La2Sn3Bi3 (Pmmm)
functional: r²SCAN+rVV10
convex hull distance ΔE_hull: 57 meV/atom
cohesive energy: 3.91 eV atom⁻¹
DOS at E_F: 0.64 per eV per atom
bare linear specific-heat coefficient γ_b: 12.00 mJ/(mol K²)
crystallographic density D_x: 8.98 g/cc
formation enthalpy with spin-orbit coupling: -0.600 eV atom⁻¹

Cu6Sn5 co-doped with Pt (2 of 12 Cu sites) and Pb (2 of 10 Sn sites)
functional: r2SCAN meta-GGA
volumetric change from elements to compound: -5.56 %
Δ_fH: -0.121 eV/atom
E_hull (compound itself excluded from the hull): 0.039 eV/atom

VNb (P4/nmm)
functional: PBEsol+DMFT
γ: 10.044 mJ/(mol K²)
observed: VNb (Im-3m): Sommerfeld coefficient 16.4 mJ/(mol K²)

La2Mn2GeSi (P4mm)
functional: r2SCAN meta-GGA
convex hull distance ΔE_hull: 12 meV/atom
cohesive energy: 4.46 eV atom⁻¹
DOS at E_F: 0.31 per eV per atom
bare linear specific-heat coefficient γ_b: 4.38 mJ/(mol K²)
crystallographic density D_x: 6.01 g/cc

GdNiAl4 (Cmcm)
functional: r2SCAN meta-GGA
convex hull distance ΔE_hull: 0.0 meV/atom
cohesive energy: 4.41 eV atom⁻¹
DOS at E_F: 0.32 per eV per atom
bare linear specific-heat coefficient γ_b: 4.56 mJ/(mol K²)
crystallographic density D_x: 5.22 g/cc

La4Mg3Co2 (P2/m)
functional: r2SCAN meta-GGA
convex hull distance ΔE_hull: 55 meV/atom
cohesive energy: 3.42 eV atom⁻¹
DOS at E_F: 0.82 per eV per atom
bare linear specific-heat coefficient γ_b: 17.37 mJ/(mol K²)
crystallographic density D_x: 5.02 g/cc

Y3AuZn2 (P4/mmm)
functional: r2SCAN meta-GGA
convex hull distance ΔE_hull: 11 meV/atom
cohesive energy: 3.69 eV atom⁻¹
DOS at E_F: 0.71 per eV per atom
bare linear specific-heat coefficient γ_b: 10.02 mJ/(mol K²)
crystallographic density D_x: 7.23 g/cc
formation enthalpy with spin-orbit coupling: -0.580 eV atom⁻¹

V7Cr (I4/mmm)
functional: r2SCAN meta-GGA
convex hull distance ΔE_hull: 17 meV/atom
cohesive energy: 4.51 eV atom⁻¹
DOS at E_F: 1.50 per eV per atom
bare linear specific-heat coefficient γ_b: 28.16 mJ/(mol K²)
crystallographic density D_x: 6.52 g/cc

NbRu4Al3 (Cmmm)
functional: PBEsol+DMFT
γ: 8.496 mJ/(mol K²)

La3Ga3Al2 (Cmcm)
functional: r2SCAN meta-GGA
convex hull distance ΔE_hull: 41 meV/atom
cohesive energy: 4.09 eV atom⁻¹
DOS at E_F: 0.40 per eV per atom
bare linear specific-heat coefficient γ_b: 7.44 mJ/(mol K²)
crystallographic density D_x: 5.74 g/cc

HfRhPdCu (Pmmm)
functional: PET-OMAD-S (machine-learned potential)
lowest zone-center optical phonon frequency (negative if imaginary): 121.0 cm^-1
average linear CTE at 300 K: 10.70 10⁻⁶/K
average Grüneisen parameter at 300 K: 2.151
C_p at 300 K: 97.48 J/(mol K)
standard entropy at 298.15 K: 141.40 J/(mol K)

Sc2Co3RhSn2 (Fmmm)
functional: PBEsol+DMFT
remark: doubtful: the result may owe much to the strain of another method's geometry
γ: 40.760 mJ/(mol K²)

Fe2Te (Cmcm)
functional: PBEsol+DMFT
γ: 5.781 mJ/(mol K²)

Co2PtNi6 (C2/m)
functional: PBEsol+DMFT
γ: 173.25 mJ/(mol K²)

Co2Zn2Ga (100) (P4/mbm), 5.9 Å film
functional: PBEsol+DMFT
γ: 33.495 mJ/(mol K²)

ordered PtSe1.5S0.5 (P-3m1)
functional: r²SCAN+rVV10
heat capacity at constant volume (50 K): 17.7 J/(mol K)
heat capacity at constant volume (100 K): 42.9 J/(mol K)
heat capacity at constant volume (200 K): 63.3 J/(mol K)
heat capacity at constant volume (298 K): 69.3 J/(mol K)
heat capacity at constant volume (600 K): 73.5 J/(mol K)
heat capacity at constant volume (1000 K): 74.4 J/(mol K)